Calculated properties

1. Hf1 K2 Se4 Sn1 (space group P-1): r2SCAN volume of the conventional unit cell 442.7 Å³, number of formula units Z 2
2. Ti2MoS2Se4 (space group P3m1): vdW-DF2 volume of the conventional unit cell 213.3 Å³, number of atoms in the cell 9, volume per atom 23.70 Å³
3. Hf4 N4 Tl3 Zr2 (space group P6_3/mmc): r2SCAN volume of the conventional unit cell 422.5 Å³, number of formula units Z 2
4. C3 Ge1 Si6 (space group R3m): PBEsol volume of the conventional unit cell (hexagonal axes, Z = 3) 414.4 Å³
5. Ir1 Mo3 V4 (space group P4/mmm): r2SCAN volume of the conventional unit cell (8 atoms) 112.7 Å³, volume per atom 14.09 Å³
6. S1 Sc1 Zr1 (space group P4/nmm): r2SCAN volume of the conventional unit cell 121.4 Å³, number of atoms in the cell 6
7. Ca1 Ni3 Si9 Sr5 (space group Amm2): r2SCAN volume of the conventional unit cell (Z = 2) 775.2 Å³, volume per atom 21.53 Å³
8. YIn3N4 (space group Cmmm): PBE volume of the conventional unit cell 215.7 Å³, number of atoms in the cell 16, volume per atom 13.48 Å³
9. hexagonal WO3 (space group P6/mmm): PBE volume of the conventional unit cell (Z = 3) 183.5 Å³, volume per atom 15.29 Å³
10. Mo1 W2 (space group I4/mmm): PET-OMat-S (machine-learned potential) volume of the conventional unit cell (Z = 2) 96.25 Å³
11. N2 Sn1 Zn1 (space group R3m): PBE volume of the conventional unit cell (hexagonal axes, 12 atoms) 168.9 Å³
12. TaRh2Co (space group Ama2): PET-OMat-S (machine-learned potential) volume of the conventional unit cell (16 atoms) 223.2 Å³, volume per atom 13.95 Å³
13. Mn1 Pt3 Se8 (space group R-3m): r²SCAN+rVV10 volume of the conventional unit cell (hexagonal axes, 36 atoms) 809.3 Å³
14. As1 Se1 (space group Pbcn): r²SCAN+D4 volume of the conventional unit cell (64 atoms) 1584 Å³
15. C2 In3 Y7 (space group Cmmm): r2SCAN volume of the conventional unit cell (24 atoms) 582.5 Å³
16. LaScPd2InGa (space group Cm): PBEsol volume of the conventional unit cell (Z = 2) 246.6 Å³